First-principles data

| Compound | Space group | System | Functional | Result |
|---|---|---|---|---|
| Fe(110) on Pt2Si(100) (ThH2 structure) | - | - | r2SCAN+rVV10 | interface separation energy 4.00 J m⁻²; adhesion work (no more than twice the surface energy of the metal) 4.00 J m⁻²; contact angle 66 degrees; equilibrium interface separation d_eq 2.03 Å |
| Rh2Bi5 | C2/c | - | r2SCAN+rVV10 | formation enthalpy -0.09 eV per atom |
| niobium tin carbide | C2/m | - | DFT-r2SCAN | C 2p electron count per atom (filled states) 3.2; occupied C 2p band centre relative to E_F -4.75 eV |
| La2ZnFeO6 | R-3 | gap: own, wavelength: 248, period: 100, width: 30, height: 150 | r2SCAN with the gap of VASP's r2SCAN, with independent particles | n_film(248 nm) 2.08; k_film(248 nm) 0.68 |